AcI$_{2}$F (R3m) was studied in r2SCAN+rVV10, where its out-of-plane distance between a layer's outermost nuclei equals 4.54 Å, its relaxation strain of the exfoliated layer equals 0.0 %, its interlayer d-spacing of the bulk equals 7.93 Å and its closest atomic contact between neighboring layers equals 4.25 Å.